First-principles data

r2SCAN predicts that In$_2$TaTi$_3$ (#123) (remark: metallic, and in good metals electrons carry most of the heat) has a κ$_e$ (Wiedemann–Franz, 300 K) of 20 W/(m K), a K/G of 2.04, a compressional wave velocity of 4.72 km/s, a transverse sound velocity of 2.57 km/s, a Debye-averaged speed of sound of 2.87 km/s, a T$_{Debye}$ of 322 K and a minimum lattice thermal conductivity κ$_{min}$ of 0.78 W/(m K).
r2SCAN gives Ti6CN2 (P42/mnm) (remark: metallic, and in good metals electrons carry most of the heat) a κ$_e$ (Wiedemann–Franz, 300 K) of 25 W/(m K), a K/G of 1.60, a compressional wave velocity of 8.92 km/s, a transverse sound velocity of 5.21 km/s, a Debye-averaged speed of sound of 5.77 km/s, a T$_{Debye}$ of 740 K and a minimum lattice thermal conductivity κ$_{min}$ of 2.0 W/(m K).
r2SCAN predicts that PdRuSc$_2$ (#123) (remark: metallic, and in good metals electrons carry most of the heat) has a κ$_e$ (Wiedemann–Franz, 300 K) of 130 W/(m K), a K/G of 2.14, a compressional wave velocity of 5.53 km/s, a transverse sound velocity of 2.96 km/s, a Debye-averaged speed of sound of 3.31 km/s, a T$_{Debye}$ of 383 K and a minimum lattice thermal conductivity κ$_{min}$ of 0.96 W/(m K).
r2SCAN predicts that V$_2$NbSi$_6$ (#21) (remark: metallic, and in good metals electrons carry most of the heat) has a κ$_e$ (Wiedemann–Franz, 300 K) of 17 W/(m K), a K/G of 1.20, a compressional wave velocity of 8.78 km/s, a transverse sound velocity of 5.52 km/s, a Debye-averaged speed of sound of 6.08 km/s, a T$_{Debye}$ of 765 K and a minimum lattice thermal conductivity κ$_{min}$ of 2.0 W/(m K).